When CsLiMgO$_2$ [C2/m] is calculated with MACE-MPA-0 (machine-learned potential), the cell volume V is 322.1 Å³, the number of atoms in the cell is 20 and the volume per atom is 16.11 Å³.
When AgIn$_2$AsTe$_2$ [I$\bar{4}$m2] is calculated with r²SCAN+rVV10, the conventional cell volume (12 atoms) is 379.4 Å³.